At the r2SCAN+U level, BaCsCuO₂ [Pnma] shows an atomic volume of 22.5 Å³ per atom.
According to r²SCAN, Ba₄SSeTe₂ [P2/m] has a per-axis u_rms of S at T = 0 K of 6.0 pm, a per-axis u_rms of S at T = 300 K of 11.6 pm, a per-axis u_rms of Se at T = 0 K of 4.7 pm, a per-axis u_rms of Se at T = 300 K of 11.0 pm, a per-axis u_rms of Te at T = 0 K of 4.2 pm and a per-axis u_rms of Te at T = 300 K of 11.0 pm.
According to LDA, Co₃Zn₄ [R3̄m] has a net magnetization of 0.46 Bohr magnetons per atom.
At the r²SCAN level, Al₂IrPtSn₂Y₃ [Amm2] shows an unscreened free-carrier plasma energy ħω_p of 3.21 eV, a lowest principal unscreened plasma frequency of 2.77 eV, a lowest plasmon frequency of 14.69 eV, an opaque-surface solar absorptance α_sol of 50 %, a visible light transmittance of a 10 nm film of 26 % and a spectral width of the indefinite-permittivity range of 0.00 eV.
At the r²SCAN level, In₄MgS₈Sn [R3m] shows a compression modulus of 66 GPa.
According to GLLB-SC, As₄GeS₇ [P3̄m1] (in the unit cell of GeSb₄S₇) has an electron band mass of 0.23 m_0.
According to an estimate of Ce³⁺'s light (r2SCAN+U ΔSCF and a learned potential's force constants, scaled to measurement), BaMgO2 [P3121] has an estimated photon energy of 5d → 4f emission from trivalent cerium of 3.15 eV.
According to PBEsol, Al₉MoNb₂ [Fmmm] has a lowest optical phonon frequency at Γ (imaginary shown as negative) of 91.43 cm⁻¹, an electron-phonon interaction constant lambda of 0.564 and an electron mean free path at 300 K of 3.365 nm.
According to r2SCAN+U, CoLaMnO₇Sr₂ [Cm] has an atomic volume of 12.3 Å³ per atom.
According to Hartree-Fock+SOC, IrKSe₂ [P3̄m1] has an atomic volume of 24.9 Å³ per atom.
According to r²SCAN, a neutral Au vacancy in SrAuZnSi2 [I-4m2] (25-atom cell) has an average outward displacement of the defect's nearest neighbors of 0.050 Å and a max. displacement of host atoms of 0.110 Å.
According to r²SCAN, D0a MoNi₃ (+2.4% (001) biaxial strain) has a density of states N(E) averaged over approximately EF ± 0.2 eV of 0.807 states/eV per atom, an elastic strain energy of 17.00 meV/atom and a mean in-plane stress σ∥ (positive = tensile) of 9.508 GPa.